Computed values

Calculations on NiCoO3 (R-3) with r2SCAN+U+rVV10 yield a conventional cell volume (hexagonal axes, 30 atoms) of 263.7 Å³.
Calculations on CdSnCl<sub>6</sub> (R-3) with r2SCAN yield a conventional cell volume (hexagonal axes) of 602.3 Å³ and a number of formula units Z of 3.
Calculations on Hg2Ru2O7 (Fd-3m) with r2SCAN yield a conventional cell volume of 1069 Å³, a number of atoms in the cell of 88 and a volume per atom of 12.15 Å³.
Calculations on CuInTe2 (R3m) with PBEsol yield a conventional cell volume (hexagonal axes) of 353.9 Å³ and a number of atoms in the cell of 12.
With r2SCAN+rVV10, we obtain for NaEu(C<sub>2</sub>O<sub>4</sub>)(SO<sub>3</sub>)·3H<sub>2</sub>O (P-1) a conventional cell volume (42 atoms) of 442.7 Å³.
Calculations on Pr<sub>3</sub>Ni<sub>6</sub>Ga<sub>2</sub> (Im-3m) with r2SCAN yield a conventional cell volume of 741.0 Å³ and a number of formula units Z of 4.
With r2SCAN+rVV10, we obtain for ε-gallium monotelluride (P-6m2) a conventional cell volume of 242.8 Å³ and a number of atoms in the cell of 8.
With r2SCAN, we obtain for SrMg2ReN4 (Pmn21) a conventional cell volume of 234.7 Å³, a number of formula units Z of 2 and a volume per atom of 14.67 Å³.
With vdW-DF3-opt2, we obtain for Sc<sub>2</sub>ZrN<sub>2</sub> (R-3m) a conventional cell volume (hexagonal axes) of 214.2 Å³, a number of formula units Z of 3 and a volume per atom of 14.28 Å³.
Calculations on SrMgCu2Ge2 (P-3m1) with r2SCAN yield a conventional cell volume of 113.8 Å³, a number of atoms in the cell of 6 and a volume per atom of 18.96 Å³.
With GAM, we obtain for PtCoO<sub>2</sub> (R-3m) a conventional cell volume (hexagonal axes) of 131.5 Å³ and a number of atoms in the cell of 12.
With r2SCAN, we obtain for cubic Na3PSe4 (I-43m) a conventional cell volume of 390.1 Å³ and a number of atoms in the cell of 16.
Calculations on Cu<sub>2</sub>Al<sub>3</sub> (P-3m1) with PET-OMat-S (machine-learned potential) yield a conventional cell volume of 74.40 Å³ and a number of formula units Z of 1.
With LDA, we obtain for ScTiO<sub>3</sub> (R-3c) a conventional cell volume (hexagonal axes, Z = 6) of 309.3 Å³.
With r2SCAN, we obtain for Sn (elemental tin) (Imma) a conventional cell volume of 110.4 Å³ and a number of atoms in the cell of 4.
Calculations on Cs<sub>2</sub>CrI<sub>4</sub> (P2<sub>1</sub>/m) with PBE yield a conventional cell volume (Z = 2) of 730.1 Å³.
Calculations on ThGeF<sub>8</sub> (Cmcm) with r2SCAN+rVV10 yield a conventional cell volume (Z = 4) of 607.6 Å³.
With PBE, we obtain for L12 AuAg3 (Pm-3m) a conventional cell volume of 70.90 Å³ and a number of atoms in the cell of 4.
With r2SCAN, we obtain for Al4Si3P8 (P3m1) a conventional cell volume (Z = 1) of 298.1 Å³.
With r2SCAN+rVV10, we obtain for In<sub>8</sub>(BH<sub>4</sub>)I<sub>7</sub> (F-43m) a conventional cell volume of 2581 Å³ and a number of formula units Z of 4.
Calculations on La<sub>5</sub>Ni<sub>2</sub>Si<sub>3</sub> (Cmcm) with r2SCAN yield a conventional cell volume of 987.6 Å³ and a number of formula units Z of 4.
With LDA, we obtain for Pb<sub>2</sub>Sc<sub>2</sub>Se<sub>5</sub> (P-3m1) a conventional cell volume of 223.5 Å³, a number of formula units Z of 1 and a volume per atom of 24.83 Å³.
With PBEsol, we obtain for Ca<sub>4</sub>PtO<sub>6</sub> (R-3c) a conventional cell volume (hexagonal axes, Z = 6) of 833.2 Å³.
Calculations on TaVMo<sub>2</sub> (C2/m) with r2SCAN+D3(BJ)-ATM+SOC yield a conventional cell volume (8 atoms) of 123.8 Å³.